Computed values

## LaCo2Ge2 [#139]
DFT (r2SCAN) results
cell volume: 170.0 Å³
number of formula units Z: 2

## Al3AsTe3 [#8]
r²SCAN+rVV10 results
cell volume (14 atoms): 401.2 Å³

## Mg2Rh3Ga [#65]
DFT (r2SCAN) results
cell volume: 170.4 Å³
number of atoms in the cell: 12
volume per atom: 14.20 Å³

## TiAuAl2 [#123]
vdW-DF3-opt1 results
cell volume (4 atoms): 62.57 Å³